Calculated properties

A N-on-O substitution (N$_{\mathrm{O}}$) in cerussite (lead(II) carbonate) (4c position, (x, y, z) = (0.1, 0.25, 0.59), growth chemical potentials minimizing the defect's E$_{form}$) was studied in r2SCAN with HSE06 band edges, where its formation energy (E$_{F}$ = E$_{g}$/2) equals 2.24 eV.
Within rMS-RPBEl, the (100) surface of ScFeSi in P4/nmm (11.7 Å film) is found to have a magnetic moment per atom of 0.2 μB/atom.
F vacancy in IrF3 in R-3c (in the growth that favours it most) was studied in r2SCAN with HSE06 band edges (remark: further charges may be stable), where its formation energy (E$_{F}$ = E$_{g}$/2) equals 1.91 eV.
Within r2SCAN+rVV10, the KMgF$_{3}$(100)/WS$_{2}$(0001) interface is found to have an interfacial work of separation of 0.355 J/m2, a shortest distance across the interface of 2.87 angstrom and a potential step due to the interface dipole of 0.0568 eV.